Formula & Space group & Case & Theory & Average binding energy of the Na atoms [eV atom⁻¹] & Mean deinsertion voltage from the starting composition to the Na-free host [V] & ΔV/V0 on Na insertion (V0 = volume of the Na-free host) [%] & Energy above competing phases after complete Na removal [meV/atom] & Hull distance of the fully Na-depleted structure [meV/atom] \\
\hline
sodium manganese orthosilicate (Na2MnSiO4) & #7 & element: Na & r2SCAN+U & 3.50 & 3.50 & 23.3 & 339 & 339 \\